Computed values

Crystal; Space group; System; Method; Remark; Result
TiNi2Al; P4/mmm; -; r²SCAN+rVV10; doubtful: it includes the strain energy of another functional's geometry; formation energy from the elements -0.5 eV/atom
Al7P5As2; R3m; -; r²SCAN; -; mean atomic volume 21 Å³/atom
Li5La5Si4N12; P-4b2; substitutional Mg impurity at the La site, 2d position, fractional coordinates 0, 0.5, 0.5; HSE06; further charges may be stable; "trap level E_t − E_v (0/-1) 0.70 eV; trap depth E_c − E_t (0/-1) 2.84 eV"
amorphous Ta90Ti10 oxide; -; -; r²SCAN+rVV10; a learned potential made the glass; dens. 7.16 g/cm³